DFT results

We ran GGA-PBEsol on ZrSiSe (P4/nmm) and found that its cell volume V is 107.9 Å³, its number of atoms in the cell is 6 and its volume per atom is 17.98 Å³.
When Y2PtSe4 (P21/m, no. 11) is calculated with r2SCAN+rVV10, the cell volume V (Z = 6) is 959.3 Å³.
When Sc4AlO3 (P63/mmc) is calculated with r²SCAN, the cell volume V (Z = 2) is 212.5 Å³.
We ran r2SCAN+D3(BJ) on CaFAt (P4/nmm) and found that its cell volume V (Z = 2) is 152.6 Å³.
We ran GGA-PBE on MnFe3Ni4 (I4/mmm) and found that its cell volume V is 183.7 Å³ and its number of atoms in the cell is 16.
We ran r2SCAN+rVV10 on Co6NiTa2Ti2 (P3m1) and found that its cell volume V is 138.5 Å³ and its number of atoms in the cell is 11.
We ran r²SCAN on SrMnO2 (Cmc21, no. 36) and found that its cell volume V is 232.5 Å³, its number of atoms in the cell is 16 and its volume per atom is 14.53 Å³.
When Al2CTe (R3m) is calculated with GGA-PBEsol, the cell volume V (hexagonal axes) is 227.6 Å³ and the number of formula units Z is 3.
When cubic BaNbO3 is calculated with SCAN, the cell volume V is 68.72 Å³ and the number of formula units Z is 1.
When CaGeN (P4/nmm, no. 129) is calculated with HSE06, the cell volume V (Z = 2) is 95.04 Å³.
We ran rev-vdW-DF2 on MgCd2ZnO4 (Pmm2, no. 25) and found that its cell volume V is 103.6 Å³, its number of formula units Z is 1 and its volume per atom is 12.95 Å³.
We ran optB88-vdW on Nb3SeTe8 (C2/m, no. 12) and found that its cell volume V is 709.6 Å³, its number of atoms in the cell is 24 and its volume per atom is 29.57 Å³.
We ran r2SCAN+D3(BJ) on NbVSe4 (C2/m, no. 12) and found that its cell volume V (Z = 4) is 518.5 Å³ and its volume per atom is 21.60 Å³.
We ran r²SCAN on LaAlSiO5 (P31, no. 144) and found that its cell volume V is 310.1 Å³ and its number of formula units Z is 3.
When WP (P-6m2) is calculated with r²SCAN, the cell volume V (Z = 1) is 29.01 Å³.
We ran r²SCAN on BaGdO (P4/nmm, no. 129) and found that its cell volume V (36 atoms) is 1269 Å³.
We ran r²SCAN on Bi2Si2O7 (C2/m, no. 12) and found that its cell volume V is 305.4 Å³ and its number of formula units Z is 2.
We ran vdW-DF3-opt2 on Au3Cu (I4/mmm, no. 139) and found that its cell volume V is 129.0 Å³ and its number of atoms in the cell is 8.
When Pd5Au (P4/mmm) is calculated with LDA, the cell volume V (Z = 1) is 87.26 Å³ and the volume per atom is 14.54 Å³.
We ran r²SCAN on Cu2Ga2TeSe3 (C2) and found that its cell volume V (16 atoms) is 370.1 Å³ and its volume per atom is 23.13 Å³.
When tetragonal BaTiO3 is calculated with B3LYP, the cell volume V is 68.10 Å³ and the number of atoms in the cell is 5.
When Ba6Si2I3Br (C2/m, no. 12) is calculated with r2SCAN+rVV10, the cell volume V is 1011 Å³ and the number of formula units Z is 2.
When Be4PoTe3 (Pmn21, no. 31) is calculated with r2SCAN+rVV10, the cell volume V is 368.0 Å³, the number of formula units Z is 2 and the volume per atom is 23.00 Å³.
When CoPt2Ni3 (Cm, no. 8) is calculated with MACE-MPA-0 (machine-learned potential), the cell volume V (12 atoms) is 153.7 Å³.